According to DFT-r2SCAN, IrKTeO$_6$ [Imma, orthorhombic] has an energy separation to the next valence band of the same spin of 0.06 eV.

According to DFT-HSE06, amorphous Ga$_{13}$Ge$_{24}$S$_{37.8}$Te$_{25.2}$ (remark: a learned potential made the glass) has a calculated E$_g$ (without band tails) of 1.825 eV.

According to r2SCAN+U and HSE06, yttrium tungsten oxide (YWO$_4$) [C2, monoclinic] has a stiffness matrix element C$_{46}$ of -8.9 GPa.

According to DFT-r2SCAN, the Ba-Au-Ga compound BaAu$_{12}$Ga$_6$ [R$\bar{3}$m, rhombohedral] has an unscreened Drude plasma frequency ħω_p of 4.78 eV, a smallest principal value of unscreened ħω_p of 4.59 eV, an energy of the lowest plasmon mode of 10.76 eV, a negative of the ratio of the real to the imaginary part of the permittivity at 633 nm of 1.1, a solar absorptivity of the opaque material of 25 % and a visible light transmittance of a 10 nm film of 26 %.

According to r2SCAN+U, silver copper manganese oxide (Ag$_2$CuMnO$_4$) [P2/m, monoclinic] has a ∂E$_g$/∂p of -7.4 meV/GPa, a calculated slope of E$_g$ versus the natural logarithm of volume of 0.93 eV, a calculated direct band gap deformation potential ∂E$_g$,dir/∂ln V of -0.22 eV, a logarithmic derivative of the magnetic moment with respect to volume of 0.55 and a hydrostatic bulk modulus of 125 GPa.

According to DFT-r2SCAN, the Ca-Ag-Au compound Ca$_5$Ag$_2$Au [I4/mcm, tetragonal] (remark: metallic, and in good metals electrons carry most of the heat) has a bulk/shear modulus ratio of 2.75, a v$_l$ of 3.45 km s⁻¹, a transverse elastic wave velocity v$_t$ of 1.71 km s⁻¹, an average sound speed v$_{avg}$ of 1.92 km s⁻¹, a Debye temp. of 187 K and a κ$_L$,min of 0.41 W/m-K.

According to r2SCAN+DMFT at 600 K with no U on the anions, paramagnetic, from the conductivity under 0.5 eV, BiTi8O7 [Cmmm] has a ħω_p (DMFT, σ(ω) integrated from 0 to 0.5 eV) of 3.06 eV.

According to r2SCAN+rVV10, a rhombohedral LiNbO$_3$ (11$\bar{2}$0)/trigonal Te (10$\bar{1}$0) junction has an interfacial work of separation of 0.30 J/m2, a minimum interfacial distance of 2.72 angstrom and an interfacial dipole energy of 0.44 eV.